{"formula": "EuPd₂Al₃", "sg": "P6/mmm, no. 191", "xc": "r2SCAN meta-GGA", "remark": "the magnetic order is undecided", "magnetic moment [μB per formula unit]": 7.11}
{"formula": "Zn2MoSiN4", "sg": "P1", "xc": "r2SCAN meta-GGA", "total magnetic moment [μB/formula unit]": 0.00}
{"formula": "LiMg₂IO₆", "sg": "R3, no. 146", "xc": "r2SCAN meta-GGA", "magnetic moment [μB/formula unit]": 0.00}
{"formula": "Gd5P3Se3", "sg": "Pmmm", "xc": "GGA-PBE", "net moment [μB/formula unit]": 0.00}
{"formula": "LiHB₂O₄", "sg": "P1, no. 1", "xc": "r2SCANh", "total spin moment [μB per formula unit]": 0.00}
{"formula": "CrSeI", "sg": "P2₁/m, no. 11", "xc": "r2SCAN+SOC", "remark": "another spin order may be lower", "total spin moment [μB/formula unit]": 3.00}
{"formula": "minrecordite CaZn(CO₃)₂", "xc": "HSE06 hybrid DFT", "total spin moment [μB/formula unit]": 0.00}
{"formula": "Li7Mn4RhO12", "sg": "C2", "xc": "rSCAN", "remark": "another spin order may be lower", "magnetic moment [μB/formula unit]": 14.00}
{"formula": "NaTaO₃", "sg": "R-3c, no. 167", "xc": "r2SCAN+rVV10", "magnetic moment per formula unit [μB]": 0.00}
{"formula": "Co₂Mn₂O₅(OH)₃", "sg": "Pm, no. 6", "xc": "r2SCAN meta-GGA", "magnetic moment per formula unit [μB]": 0.00}
{"formula": "SrCu₂GeS₄", "sg": "P3₂21, no. 154", "xc": "r2SCAN meta-GGA", "magnetic moment [μB/formula unit]": 0.00}
{"formula": "UPtSn", "sg": "P-62m, no. 189", "xc": "HSE06 hybrid DFT", "remark": "other calculations of this phase find no net moment", "magnetic moment per formula unit [μB]": 3.11}
{"formula": "Pr₁₁Bi₂V₆O₂₈(AsO₄)₅", "sg": "C2, no. 5", "xc": "r2SCAN meta-GGA", "remark": "4f moments left out", "total spin moment [μB/formula unit]": 0.00}
{"formula": "PaIr₃B₂", "sg": "P6/mmm, no. 191", "xc": "GGA-PBEsol", "total magnetization [μB per formula unit]": 0.00}
{"formula": "MnFeGe₂", "sg": "P4/mmm, no. 123", "xc": "WC", "remark": "other calculations of this phase find no net moment", "magnetic moment [μB/formula unit]": 0.54}
{"formula": "Gd2Ir2CuSi3", "sg": "Amm2", "xc": "r2SCAN meta-GGA", "remark": "the magnetic order is undecided", "total spin moment [μB/formula unit]": 0.00}